Calculations on Ba3ZrTi2O9 (Amm2) with PET-OMAD-S (machine-learned potential) yield a volume of the unit cell (30 atoms) of 397.4 Å³.
With r2SCAN, we obtain for AlFe₂Ge (P4/mmm) a volume of the unit cell of 49.00 Å³, a number of atoms in the cell of 4 and a volume per atom of 12.25 Å³.
With r2SCAN, we obtain for V₂TiSi₆ (C222) a volume of the unit cell (Z = 2) of 233.3 Å³.
With r2SCAN, we obtain for Zn₄Ni₄Co₄TiZr₃ (I4̄2m) a volume of the unit cell of 423.6 Å³ and a number of formula units Z of 2.
With PBEsol, we obtain for Ir₂CaBP (I4mm) a volume of the unit cell of 144.4 Å³ and a number of formula units Z of 2.
Calculations on VScO₄ (P2/c) with r²SCAN+D3(BJ)-ATM yield a volume of the unit cell of 121.4 Å³ and a number of formula units Z of 2.
Calculations on V₂Ta₃C₅ (I4/mmm) with r2SCAN yield a volume of the unit cell (Z = 2) of 207.8 Å³.
Calculations on BiSnSc₄Te₂ (P2/m) with PBEsol yield a volume of the unit cell of 200.0 Å³ and a number of formula units Z of 1.
Calculations on LaZn3P3 (P63/mmc) with r²SCAN+rVV10 yield a volume of the unit cell (Z = 2) of 283.2 Å³.
Calculations on ordered Ge₀.₅Si₀.₅As (R3m) with r²SCAN+rVV10 yield a volume of the unit cell (hexagonal axes) of 281.3 Å³ and a number of atoms in the cell of 12.
Calculations on CoInK₂O₄ (Cm) with PET-OMat-S (machine-learned potential) yield a volume of the unit cell (16 atoms) of 312.5 Å³.
Calculations on TaHfTiSe₆ (P3m1) with r²SCAN+rVV10 yield a volume of the unit cell of 207.8 Å³ and a number of formula units Z of 1.
With r²SCAN+rVV10, we obtain for ScGdRb₂O₄ (Pnnm) a volume of the unit cell (Z = 2) of 254.7 Å³.
With PET-OMat-S (machine-learned potential), we obtain for cubic RuSrO₃ (Pm3̄m) (remark: not the ground state) a volume of the unit cell (5 atoms) of 62.55 Å³.
With MACE-MPA-0 (machine-learned potential), we obtain for InGa₂B₂P₅ (Cm) a volume of the unit cell of 352.3 Å³ and a number of formula units Z of 2.
Calculations on BeEuGe (P6₃/mmc) with r2SCAN yield a volume of the unit cell of 121.1 Å³ and a number of formula units Z of 2.